Simulation summary

According to r2SCAN, Cu2SF (R-3m) has a N(EF) of 0.62 per eV per atom. According to r²SCAN+rVV10 with HSE06 band edges, Cs on Cd's site in CsYCdSe3 (Cmcm) has a ZPL position for electron capture by a center of charge 0 of 2.10 eV, a lattice relaxation energy for electron capture by the 0 charge state of 0.69 eV, an average phonon energy for electron capture in charge state 0 of 18 meV, a Huang–Rhys factor S (lower bound, electron capture, q = 0) of 38.9, a classical barrier for nonradiative electron capture in the 0 charge state of 0.73 eV and an emission peak energy for radiative electron capture in charge state 0 of 1.42 eV. At the r2SCAN level, alpha-magnesium sulfate(112) surface (top layer O, then O and O) shows a Δz of surface O (positive away from the slab center) of -0.08 Å. According to r²SCAN+rVV10, P-3m1 MgBr2(0001) on Fm-3m Cs2TeCl6(111) has a work of separation of 0.216 J m⁻², a minimum atom–atom distance between film and substrate of 3.82 Å and a dipole potential step across the interface of 0.0706 eV. At the r2SCAN level, Ag₂AuIrS₄ (Pbam, no. 55) shows a rigidity modulus of 28 GPa and an E of 75 GPa. According to PBEsol+DMFT, Ti4ZnInO2 (P-6m2) has a max. long-lived d moment (PM state) of 0.248 μ_B, an instantaneous d-shell moment (maximum over sites) of 1.641 μ_B and a QP mass enhancement of 1.291. According to r²SCAN+rVV10, I4/mmm Pt2Si(112) on R-3m Ba3P2O8(01-15) has a minimum atom–atom distance between film and substrate of 1.77 Å and a dipole potential step across the interface of 1.57 eV. According to r²SCAN+D3(BJ), VClBr₃ (Pmn2₁, no. 31) (pressure: 4 GPa) has a lowest optical-branch frequency at the BZ center (negative for an imaginary mode) of -230.1 cm^-1. According to HSE06+SOC, conduction electrons in Ba₃SrO₄ (Pm3̄m, no. 221) has a Seebeck coefficient (1e+18 cm⁻³ doping, 900 K) of -658 μV K⁻¹, a Seebeck coefficient (1e+19 cm⁻³ doping, 900 K) of -460 μV K⁻¹, a Seebeck coefficient (1e+20 cm⁻³ doping, 900 K) of -265 μV K⁻¹ and a Seebeck coefficient (1e+21 cm⁻³ doping, 900 K) of -99 μV K⁻¹. According to r2SCAN, TaRhGe(012) surface (Pnma, no. 62) has an E_surf of 2.19 J m⁻². According to r2SCAN, SrFeNiP₂ (I4̄m2, no. 119) (remark: metallic, and in good metals electrons carry most of the heat) has a B/G of 1.72, a vl of 5.22 km s⁻¹, a transverse elastic wave velocity vt of 2.99 km s⁻¹, an average acoustic velocity of 3.32 km s⁻¹, a Debye temperature (ΘD) of 383 K and a minimal lattice thermal conductivity (k_min) of 0.94 W m⁻¹ K⁻¹. At the SCAN level, LaTiAl₂O₆ (P4/mmm, no. 123) shows a magnetization M of 0.10 μB per atom.